First-principles data

compound, symmetry, theory, result
CoNb4S8, #194, r²SCAN, max. phonon frequency 415 cm-1; average phonon frequency ⟨ω⟩ 257 cm-1; Debye temp. (from avg. phonon frequency) 493 K; largest gap in the vibrational density of states (VDOS) 55 cm-1; vibrational zero-point energy 47.8 meV/atom; specific isochoric heat capacity c_v at T = 298 K 0.411 J/g·K
CuSe2Y, #12, r²SCAN, max. phonon frequency 242 cm-1; zone-center wavenumber ν_LO of the highest longitudinal mode 235 cm-1; average phonon frequency ⟨ω⟩ 137 cm-1; Debye temp. (from avg. phonon frequency) 262 K; largest gap in the vibrational density of states (VDOS) 0 cm-1; vibrational zero-point energy 25.4 meV/atom
AlCo2Fe, #123, r²SCAN, max. phonon frequency 384 cm-1; average phonon frequency ⟨ω⟩ 254 cm-1; Debye temp. (from avg. phonon frequency) 488 K; largest gap in the vibrational density of states (VDOS) 0 cm-1; vibrational zero-point energy 47.3 meV/atom; specific isochoric heat capacity c_v at T = 298 K 0.436 J/g·K
Ba3BrGaS4, #62, r2SCAN+rVV10, max. phonon frequency 408 cm-1; zone-center wavenumber ν_LO of the highest longitudinal mode 408 cm-1; average phonon frequency ⟨ω⟩ 152 cm-1; Debye temp. (from avg. phonon frequency) 292 K; largest gap in the vibrational density of states (VDOS) 115 cm-1; vibrational zero-point energy 28.3 meV/atom
manganese orthotitanate (Mn2TiO4), #95, r2SCAN+U, max. phonon frequency 685 cm-1; zone-center wavenumber ν_LO of the highest longitudinal mode 685 cm-1; average phonon frequency ⟨ω⟩ 335 cm-1; Debye temp. (from avg. phonon frequency) 642 K; largest gap in the vibrational density of states (VDOS) 0 cm-1; vibrational zero-point energy 62.3 meV/atom
Ag2CuP2O7, C2/c, r²SCAN, max. phonon frequency 1179 cm-1; zone-center wavenumber ν_LO of the highest longitudinal mode 1167 cm-1; average phonon frequency ⟨ω⟩ 429 cm-1; Debye temp. (from avg. phonon frequency) 822 K; largest gap in the vibrational density of states (VDOS) 121 cm-1; vibrational zero-point energy 79.7 meV/atom
AlMn3Te6, #6, r2SCAN+rVV10, max. phonon frequency 334 cm-1; average phonon frequency ⟨ω⟩ 129 cm-1; Debye temp. (from avg. phonon frequency) 247 K; largest gap in the vibrational density of states (VDOS) 65 cm-1; vibrational zero-point energy 23.9 meV/atom; specific isochoric heat capacity c_v at T = 298 K 0.250 J/g·K